Computed values

r2SCAN gives ordered Mg0.5Zn0.5S (#9) a conventional cell volume of 673.0 Å³, a number of atoms in the cell of 32 and a volume per atom of 21.03 Å³. PET-OMat-S (machine-learned potential) gives RhRu4 (#166) a unit-cell volume (hexagonal axes, 15 atoms) of 207.9 Å³ and a volume per atom of 13.86 Å³. r2SCAN gives Li3Cu4Ga2 (P-3m1) a unit cell volume (9 atoms) of 113.0 Å³. MS1 predicts that RbIBr2 (rubidium dibromoiodate) (#166) has a unit cell volume (hexagonal axes, 12 atoms) of 488.7 Å³. PBE predicts that hexagonal cadmium(II) telluride has a cell volume of 147.3 Å³, a number of formula units Z of 2 and a volume per atom of 36.83 Å³. Stillinger-Weber (force field) gives ordered Hg0.8Zn0.2Te (#1) a unit-cell volume (10 atoms) of 325.5 Å³. MACE-MPA-0 (machine-learned potential) predicts that Fe3CoNi8 (#10) has a cell volume V of 134.2 Å³ and a number of formula units Z of 1. HSE06+D3(BJ) gives As4Se3 (tetraarsenic triselenide) (#166) a unit cell volume (hexagonal axes, Z = 3) of 442.7 Å³ and a volume per atom of 21.08 Å³. r2SCAN gives La2Cu2Au (#12) a volume of the conventional unit cell (Z = 4) of 476.2 Å³. r2SCAN predicts that V3ZnN (Cmcm) has a volume of the unit cell of 235.0 Å³ and a number of formula units Z of 4. PBEsol predicts that HfZr3Si2Ge2 (#6) has a conventional cell volume of 141.4 Å³ and a number of formula units Z of 1. r2SCAN+rVV10 gives Cs2HgNbCl6 (C2/m) a volume of the unit cell (40 atoms) of 1508 Å³ and a volume per atom of 37.71 Å³. vdW-DF predicts that Sc4In3N7 (#160) has a unit-cell volume (hexagonal axes) of 531.2 Å³ and a number of atoms in the cell of 42. MACE-MPA-0 (machine-learned potential) predicts that ordered Hf0.5Ti1.5Al (#164) has a unit cell volume (6 atoms) of 104.0 Å³. CHGNet 0.3.0+D3(BJ) (machine-learned potential) predicts that In3AlAs4 (R3m) has a volume of the conventional unit cell (hexagonal axes) of 639.8 Å³ and a number of formula units Z of 3. rVV10 predicts that V3NbC2N2 (#25) has a unit cell volume (8 atoms) of 78.67 Å³.